Simulation summary

Crystal & Symmetry & Method & Remark & Result \\
\hline
rhombohedral LiIrTe$_2$ & R$\bar{3}$m & HSE06 & - & volume of the unit cell (hexagonal axes, 12 atoms) 277.1 Å³ \\
cubic LiScIrSb & F$\bar{4}$3m & r²SCAN & - & volume of the unit cell (Z = 4) 264.0 Å³ \\
Al2Si2O7 & C2/c & r²SCAN & - & volume of the unit cell 462.5 Å³; number of atoms in the cell 44; volume per atom 10.51 Å³ \\
monoclinic K$_3$PbSe$_3$ & C2/m & GGA-PBEsol & - & volume of the unit cell 957.0 Å³; number of formula units Z 4; volume per atom 34.18 Å³ \\
hexagonal Ti$_3$Nb$_2$Sn$_3$ & P6$_3$/mcm & r²SCAN & - & volume of the unit cell (16 atoms) 315.2 Å³ \\
kalsilite (KAlSiO$_4$) & P6$_3$ & GGA-PBEsol & - & volume of the unit cell (Z = 2) 202.9 Å³; volume per atom 14.50 Å³ \\
monoclinic HfTa$_4$Fe & C2/m & HSE06 & doubtful & volume of the unit cell (Z = 2) 215.9 Å³ \\
cubic Hf$_3$NbN & Pm$\bar{3}$m & r²SCAN & - & volume of the unit cell 87.30 Å³; number of atoms in the cell 5 \\